Computed values

formula  symmetry  functional  E_hull [meV per atom]  crystal binding energy relative to isolated atoms [eV per atom]  calculated density [g/cc]  energy of formation including the spin-orbit interaction [eV per atom]
Ba5Bi2Sn  Pnma  r²SCAN+rVV10  9  3.49  5.79  -1.024